PBEsol gives Ni4ZnAl3 in P4/mmm a unit-cell volume (Z = 1) of 93.30 Å³.

PET-MAD-S 1.6 (machine-learned potential) gives Ba4Bi2PN in Amm2 a unit cell volume of 568.5 Å³ and a number of atoms in the cell of 16.

r2SCAN+U gives Lu2CuFeO6 in P21/c a conventional cell volume (Z = 2) of 215.2 Å³.

r2SCAN+rVV10 gives TlBaUS4 in I4mm a unit cell volume (Z = 2) of 418.7 Å³.

TPSS predicts that Ag3Pb in Pm-3m has a volume of the unit cell of 78.80 Å³ and a number of atoms in the cell of 4.

PET-OMat-S (machine-learned potential) gives MnCu5As in P4/mmm a volume of the conventional unit cell (Z = 1) of 97.42 Å³.

HSE06 predicts that InGaAlP3 in Cmc21 has a unit-cell volume of 529.4 Å³, a number of atoms in the cell of 24 and a volume per atom of 22.06 Å³.

LDA predicts that MgBiF6 in C2/m has a cell volume of 197.9 Å³ and a number of formula units Z of 2.

PET-OMat-S (machine-learned potential) predicts that CoAl5 in P4/mmm has a unit cell volume of 89.00 Å³ and a number of formula units Z of 1.

r2SCAN+U gives Cu3Ta4O12 in Im-3 a unit cell volume of 434.0 Å³ and a number of atoms in the cell of 38.

r2SCAN gives CaTiF6 in Fm-3m a volume of the unit cell (32 atoms) of 559.8 Å³.

r2SCAN gives CSi9 in R3m a cell volume (hexagonal axes, 30 atoms) of 545.3 Å³ and a volume per atom of 18.18 Å³.